Computed values

zinc-blende ZnS (F-43m), temp. 600 K by r2SCAN => heat-carrier mean free path (median) 120 nm, median group velocity of heat-carrying phonons 2.7 km s⁻¹, median heat-carrier lifetime 39 ps
NbFeRh6 (P4/mmm) by r2SCAN => interband part of Im ε(ω) at a photon energy of 0.5 eV 76, interband part of Im ε(ω) at a photon energy of 0.75 eV 69, interband part of Im ε(ω) at a photon energy of 1 eV 65, interband part of Im ε(ω) at a photon energy of 1.25 eV 57, interband part of Im ε(ω) at a photon energy of 1.5 eV 50, interband part of Im ε(ω) at a photon energy of 2 eV 47
SnSe (tin selenide) (Cmcm) by r²SCAN+rVV10 => number of 5s electrons per tin atom in filled states 1.8, centroid of the occupied Sn 5s PDOS (E_VBM = 0) -6.05 eV, number of 5p electrons per tin atom in filled states 1.8, number of 4p electrons per selenium atom in filled states 4.5, centroid of the occupied Se 4p PDOS (E_VBM = 0) -3.02 eV
Mg5In3 (Fmmm) by r2SCAN => (ρλ)_max (worst transport axis) 12.6 ×10⁻¹⁶ Ω m²
CaGa2TeO6 (C2/c), hole-type charge carriers by HSE06 + spin-orbit coupling => S at carrier concentration 1e+18 cm⁻³ and T = 600 K 804 μV/K, S at carrier concentration 1e+19 cm⁻³ and T = 600 K 605 μV/K, S at carrier concentration 1e+20 cm⁻³ and T = 600 K 407 μV/K, S at carrier concentration 1e+21 cm⁻³ and T = 600 K 208 μV/K
Ca2GaNbO6 (I4/m) by mTASK => theoretical lowest direct band-gap energy E_dir 4.939 eV
Pd5Cu4Ge2Sb (P3m1) by PET-OMat-S (machine-learned potential) => C11 168.2 GPa, C12 147.1 GPa, C13 96.34 GPa, C33 126.3 GPa, C44 9.22 GPa
GeSe2 (C2/m), Te substituting for Se, 1 in 24 by HSE06+D3(BJ) => theoretical largest eigenvalue gap in the neighborhood of the Fermi level 1.448 eV, theoretical ε(lowest unoccupied) − ε(highest occupied) 1.448 eV; vs expt.: undoped GeSe2 (amorphous): optical gap = 2.2 eV (optical absorption)
Ca3NiPt8 (R-3m) by r2SCAN => interband part of Im ε(ω) at a photon energy of 3 eV 10, interband part of Im ε(ω) at a photon energy of 5 eV 5.9
LiBiS2 (R-3m), -1.5% biaxial strain in the (0001) plane by HSE06 => theoretical lowest direct band-gap energy E_dir 2.114 eV
RbC4N5 (P21/c), substitutional sulfur on the nitrogen site, 4e site (0.12, 0.63, 0.91), in equilibrium with the decomposition products of the host by r²SCAN with HSE06 band edges (remark: further charges may be stable) => formation energy (E_F = E_g/2) 1.06 eV
La4InSnN (Cmcm) by r2SCAN => K_0 55 GPa